Calculated properties

- triclinic NiMn₂Cl₆ in #2: r2SCAN+U+rVV10 max. atomic moment 4.46 μ_B, spontaneous magnetization 0.61 T, magnetic energy difference ΔE = E_other − E_FM (lowest-energy other order) -23 meV per magnetic atom
- orthorhombic Fe₇Co₄Si₅ in #38: PBE max. atomic moment 2.69 μ_B, spontaneous magnetization 1.06 T, absolute spin polarisation at the Fermi level 84 %, magnetic energy difference ΔE = E_other − E_FM (lowest-energy other order) 84 meV per magnetic atom
- tetragonal NaSr₂GdTe₄ in #139: r2SCAN max. atomic moment 7.03 μ_B, spontaneous magnetization 0.00 T, magnetic energy difference ΔE = E_other − E_FM (lowest-energy other order) -5 meV per magnetic atom
- orthorhombic TiMn₂Pt₃Sb₃ in #21: r2SCAN max. atomic moment 4.26 μ_B, spontaneous magnetization 0.58 T, absolute spin polarisation at the Fermi level 100 %, magnetic energy difference ΔE = E_other − E_FM (lowest-energy other order) 24 meV per magnetic atom
- tetragonal Fe₂Pt in #141: r2SCAN max. atomic moment 3.14 μ_B, spontaneous magnetization 1.85 T, absolute spin polarisation at the Fermi level 60 %, magnetic energy difference ΔE = E_other − E_FM (lowest-energy other order) 78 meV per magnetic atom
- tetragonal Sr₂MnSnO₆ in #87: r2SCAN max. atomic moment 2.49 μ_B, spontaneous magnetization 0.00 T, magnetic energy difference ΔE = E_other − E_FM (lowest-energy other order) -6.3 meV per magnetic atom
- monoclinic Cs₂FeGaS₄ in #5: r2SCAN+rVV10 max. atomic moment 3.60 μ_B, spontaneous magnetization 0.00 T, magnetic energy difference ΔE = E_other − E_FM (lowest-energy other order) -28 meV per magnetic atom
- rock-salt europium monotelluride: r2SCAN max. atomic moment 6.90 μ_B, spontaneous magnetization 1.16 T, absolute spin polarisation at the Fermi level 100 %, magnetic energy difference ΔE = E_other − E_FM (lowest-energy other order) 8 meV per magnetic atom [experimental value: ordered moment = 6.94 μB (NaCl type, for Eu, extrapolated to 0 K)]
- FeSb2O6 in P42/mnm: r2SCAN (remark: the magnetic order is undecided) max. atomic moment 3.54 μ_B, spontaneous magnetization 0.47 T, absolute spin polarisation at the Fermi level 85 %, magnetic energy difference ΔE = E_other − E_FM (lowest-energy other order) 3 meV per magnetic atom
- UNb2O7 in Cmcm: r2SCAN (remark: the magnetic order is undecided) max. atomic moment 1.58 μ_B, spontaneous magnetization 0.18 T, absolute spin polarisation at the Fermi level 64 %, magnetic energy difference ΔE = E_other − E_FM (lowest-energy other order) 2 meV per magnetic atom
- orthorhombic chromium disulfide in #58: PBE max. atomic moment 2.15 μ_B, spontaneous magnetization 0.48 T, absolute spin polarisation at the Fermi level 100 %, magnetic energy difference ΔE = E_other − E_FM (lowest-energy other order) 70.9 meV per magnetic atom
- cubic MnRh₂Zn in #225: r2SCAN max. atomic moment 3.74 μ_B, spontaneous magnetization 0.00 T, absolute spin polarisation at the Fermi level 0.0 %, magnetic energy difference ΔE = E_other − E_FM (lowest-energy other order) -158.3 meV per magnetic atom